Calculated properties

Crystal  Symmetry  Method  Result
NbSiO4  C2, No. 5  r2SCAN+rVV10  volume of the conventional unit cell (144 atoms) 1747 Å³; volume per atom 12.13 Å³
Zr2Be2P3  R-3m, No. 166  DFT (r2SCAN)  cell volume (hexagonal axes, 21 atoms) 327.6 Å³